First-principles data

Within r²SCAN+U, Sr4CoNbO8 (No. 65) is found to have an a-axis electron effective mass of 0.42 m₀ and an electron m* (∥ c) of 0.42 m₀.
Within DFT (r2SCAN), CaVO2(PO4) (No. 14) is found to have an electron effective mass at 16° from [10−1] of 16 m₀, a m_e* along b of 16 m₀ and an electron effective mass at 9° from [101] of 31 m₀.
Within r²SCAN+rVV10, RbSr2USe5 (Immm) is found to have an a-axis electron effective mass of 3.6 m₀, an electron m* (∥ c) of 5.3 m₀ and a m_e* along b of 11 m₀.
NaSrBiO3 (P21/m) was studied in DFT (r2SCAN), where its m_e* along b equals 0.44 m₀, its effective electron mass at 5° to the ab-plane normal equals 1.2 m₀ and its conduction-band effective mass at 5° from the a axis equals 8.3 m₀.
Fe2SnCl6 (C2/m) was studied in r²SCAN+U, where its m_e* along b equals 5.6 m₀, its electron effective mass at 19° from the normal to the bc plane equals 13 m₀ and its m_e* at 19° from c equals 36 m₀.
Ac2Hg3O6 (No. 12) was studied in DFT (r2SCAN), where its electron m* (∥ c) equals 0.29 m₀, its m_e* along b equals 0.76 m₀ and its a-axis electron effective mass equals 1.2 m₀.
CsK2TaPo4 (No. 121) was studied in r²SCAN+rVV10, where its electron effective mass in the ab plane equals 1.1 m₀ and its electron m* (∥ c) equals 0.56 m₀.
Rb2(NH3)2C2 (C2/m) was studied in DFT (r2SCAN), where its electron effective mass at 8° from [10−1] equals 0.82 m₀, its m_e* along b equals 0.96 m₀ and its electron effective mass at 12° from [101] equals 1.6 m₀.
MgInUCl6 (No. 163) was studied in r²SCAN+U, where its electron effective mass in the ab plane equals 3.2 m₀ and its electron m* (∥ c) equals 9.1 m₀.
Within DFT (r2SCAN), ordered K0.5Na0.5AsO3 (No. 15) is found to have a m_e* at 7° from c of 0.48 m₀, a m_e* along b of 0.60 m₀ and an electron effective mass at 7° from the normal to the bc plane of 0.63 m₀.
GeH2SI2 (No. 36) was studied in r²SCAN+rVV10, where its m_e* along b equals 0.11 m₀ and its electron m* (∥ c) equals 1.8 m₀.
Within DFT (r2SCAN), La2Ta2O7F2 (No. 12) is found to have a m_e* along b of 1.3 m₀, an electron effective mass at 23° from [10−1] of 5.6 m₀ and an electron effective mass at 23° from [101] of 13 m₀.
Within DFT (r2SCAN), Sr2NdCu2GaO7 (No. 46) is found to have an electron m* (∥ c) of 0.66 m₀, a m_e* along b of 0.67 m₀ and an a-axis electron effective mass of 38 m₀.
Within r²SCAN+rVV10, C7H8Br2Pd (No. 62) is found to have an a-axis electron effective mass of 0.97 m₀, an electron m* (∥ c) of 2.2 m₀ and a m_e* along b of 18 m₀.
Ag2Cd3(P2O7)2 (No. 2) was studied in DFT (r2SCAN), where its electron effective mass at 9° from [11−1] equals 0.42 m₀, its electron effective mass at 26° from the normal to the bc plane equals 0.45 m₀ and its electron effective mass at 11° from [1−1−1] equals 0.48 m₀.
Within r²SCAN+rVV10, C20H12N2O4Pb (P-1) is found to have a conduction-band effective mass at 6° from the a axis of 1.8 m₀ and an electron effective mass at 19° from [1−10] of 5.8 m₀.
Within r²SCAN+U, RbIn2UBr6 (R3) is found to have an electron effective mass in the ab plane of 2.2 m₀ and an electron m* (∥ c) of 2.1 m₀.
Within r²SCAN+rVV10, Na2TlPuBr8 (P2/m) is found to have a conduction-band effective mass along the [101] axis of 0.49 m₀, a m_e* along b of 0.53 m₀ and a conduction-band effective mass along the [10−1] axis of 1.9 m₀.
Within r²SCAN+U, CaLa2Cr2Ti2O12 (No. 5) is found to have a m_e* at 18° from c of 0.55 m₀ and an electron effective mass at 18° from the normal to the bc plane of 0.61 m₀.
Within r²SCAN+rVV10, Ra2MgAs2 (No. 72) is found to have an electron m* (∥ c) of 0.23 m₀, a m_e* along b of 0.58 m₀ and an a-axis electron effective mass of 0.74 m₀.
TlAgRhF6 (No. 149) was studied in DFT (r2SCAN), where its electron effective mass in the ab plane equals 13 m₀ and its electron m* (∥ c) equals 9.4 m₀.
Cu(C2SO4F3)2·4H2O (No. 2) was studied in r²SCAN+rVV10, where its electron effective mass at 11° from the normal to the ac plane equals 8.7 m₀.
Tl2Cu2MnBr6 (C2/m) was studied in r²SCAN+U+rVV10, where its m_e* along b equals 0.37 m₀, its electron effective mass at 13° from the normal to the bc plane equals 0.58 m₀ and its m_e* at 13° from c equals 0.76 m₀.
C13H14BrN3O2 (P-1) was studied in r²SCAN+rVV10, where its electron effective mass at 7° from [10−1] equals 3.2 m₀ and its electron effective mass at 27° from [101] equals 5.8 m₀.